{"compound": "CaYPt2Cd", "space_group": "#5", "method": "PET-OMAD-S (machine-learned potential)", "volume of the conventional unit cell [Å³]": 213.1, "number of formula units Z": 2}
{"compound": "NiSnSb2S6", "space_group": "#14", "method": "r²SCAN+rVV10", "volume of the conventional unit cell [Å³]": 870.0, "number of formula units Z": 4}
{"compound": "Zr8CuAgGa2", "space_group": "#89", "method": "HISS", "volume of the conventional unit cell [Å³]": 243.8, "number of formula units Z": 1}
{"compound": "Fe2NiAl3", "space_group": "#164", "method": "DFT-PBEsol", "volume of the conventional unit cell [Å³]": 68.78, "number of formula units Z": 1}